Computed values

Compound	Space group	Case	Functional	Remark	Result
wolframite-type MgMoO4	P2/c	F on O's site, site 4g at 0.28 0.39 0.06, in the growth that favours it most	r2SCAN with HSE06 band edges	further charges may be stable	formation energy with Fermi level in mid gap -0.67 eV
hexagonal LuCuO$_{2}$	P6$_{3}$/mmc	free carriers (electrons)	HSE06 + spin-orbit coupling	-	highest power factor over relaxation time (with a coefficient of at least 100 microvolt per K, 300 K) 11 ×10¹⁰ W/(m K² s)
tetragonal Sr$_{2}$Au$_{3}$Ga$_{4}$Al	P$\bar{4}$m2	-	r2SCAN	-	wavelength (dip in reflectance) 690 nm; reflectance (dip in reflectance) 57 %
tetragonal Ti$_{3}$Pt$_{2}$Ga	P4/mmm	-	r2SCAN	-	bulk modulus 170 GPa
monoclinic K$_{2}$CmF$_{7}$	C2/c	-	r2SCAN	-	electron density of states mass 9.9 m_e; effective density of conduction states at 300 K 7.9e+20 per cm³; distance to the next conduction band of its spin 0.00 eV; distance to the conduction bottom of the other spin 2.71 eV; hole mass 22 m_e; hole density of states mass 11 m_e
tetragonal AlVO$_{4}$	I$\bar{4}$	-	r2SCAN	-	electronic permittivity 2.47; ionic permittivity 1.98; refractive index 1.57; birefringence 0.002; reflectance below the gap 0.050; electronic polarisability 9.60 Å³ per formula unit
tetragonal Ag$_{2}$BeSnS$_{4}$	I$\bar{4}$	-	r2SCAN	-	nearest neighbours (Be–S) 2.12 Å; nearest neighbours (Sn–S) 2.42 Å; nearest neighbours (Ag–S) 2.55 Å
monoclinic Pt$_{4}$GaBi$_{5}$	C2/m	-	r2SCAN	-	field gradient Vzz (Ga) 11.0 ×10²¹ V/m²; field gradient's asymmetry (Ga) 0.06; quadrupole coupling size (Ga) 45.5 MHz; highest NQR line (Ga) 22.8 MHz
trigonal ordered In$_{0.5}$Al$_{0.5}$BP$_{2}$	P3m1	(0001) biaxial strain, ε$_{∥}$ = -4.5%, ε$_{⊥}$ = 0	HSE06	-	calculated band gap 0.00 eV
monoclinic Sc$_{2}$Fe$_{2}$In	C2/m	-	r2SCAN	-	reflectance (450 nm) 47 %; reflectance (550 nm) 51 %; reflectance (633 nm) 52 %; reflectance (650 nm) 53 %
Ga(SO4)F	C2/c	(10-1) surface, ending in O over GaSO2F, from the bulk band edges	HSE06	-	surface ionization energy 9.96 eV
tetragonal ordered Ba$_{0.2}$Sr$_{0.8}$Te	I4/mmm	-	r2SCAN+rVV10	-	elastic constant (C11) 63.0 GPa; elastic constant (C12) 33.2 GPa; elastic constant (C13) 10.2 GPa; elastic constant (C33) 86.4 GPa; elastic constant (C44) 15.0 GPa; elastic constant (C66) 38.0 GPa
TaMn8Ru3	P3m1	-	r2SCAN	-	sizes of spin moments (with spin-orbit coupling, Ta) 0.19 μB; sizes of spin moments (with spin-orbit coupling, Ru) 0.11 μB
monoclinic La$_{3}$Pt$_{8}$Ge$_{3}$	C2/m	-	r2SCAN	-	unscreened plasma energy of free electrons 3.16 eV; least unscreened plasma energy over polarisations 2.61 eV; lowest plasmon 13.06 eV; plasmonic quality −ε1/ε2 at 633 nm 0.01; sunlight absorbed by an opaque piece 44 %; daylight through a 10 nm film 28 %
orthorhombic Ti$_{3}$MoC$_{3}$	Cmcm	-	r2SCAN	-	bulk modulus 246 GPa
Sc2Si	Pnma	-	r2SCAN	-	mean ε2 of the transitions between bands from 800 to 2500 nm 19.8; mean absorption of a small sphere in water from 700 to 1350 nm 5.4 μm² per μm³; mean absorption of a small sphere in water from 400 to 700 nm 13.7 μm² per μm³
Ag2UBr6	R-3, no. 148	-	r2SCAN+U	-	mean electron effective mass 14.00 electron masses
As$_{2}$S$_{2.688}$Se$_{0.312}$	P2$_{1}$/c	random-alloy phase	r2SCAN+rVV10	-	mean nearest neighbour distances (As–S) 2.28 Å; mean nearest neighbour distances (As–Se) 2.42 Å
P-3m1 SnSe2(0001) on Pnma TlF3(101)	-	-	r2SCAN+rVV10	-	work of separation 0.37 J/m²; shortest distance across 2.80 Å; interface dipole -1.44 eV
hexagonal Y$_{6}$FeTe$_{2}$	P$\bar{6}$2m	-	r2SCAN+rVV10	-	nearest neighbours (Y–Fe) 2.84 Å; nearest neighbours (Y–Te) 3.23 Å
AlSiAs	Cm	-	r2SCAN	-	volume 22.1 Å³ per atom
La3CuGeS7	P63	electrons	r2SCAN + spin-orbit coupling	-	Seebeck coefficient at 900 K (doping 1e+18 per cm³) -708 μV/K; Seebeck coefficient at 900 K (doping 1e+19 per cm³) -510 μV/K; Seebeck coefficient at 900 K (doping 1e+20 per cm³) -313 μV/K; Seebeck coefficient at 900 K (doping 1e+21 per cm³) -120 μV/K
monoclinic Ti$_{2}$Mo$_{3}$Si$_{4}$	P2$_{1}$/c	-	r2SCAN	-	unscreened plasma energy of free electrons 2.96 eV; lowest plasmon 20.60 eV; plasmonic quality −ε1/ε2 at 633 nm 0.01; sunlight absorbed by an opaque piece 42 %; daylight through a 10 nm film 29 %; width of hyperbolic range 0.00 eV
tetragonal BaAg$_{2}$F$_{4}$	I4$_{1}$/a	-	r2SCAN	-	elastic constant (C11) 52.0 GPa; elastic constant (C12) 28.7 GPa; elastic constant (C13) 36.5 GPa; elastic constant (C33) 65.4 GPa; elastic constant (C44) 10.6 GPa; elastic constant (C66) 6.9 GPa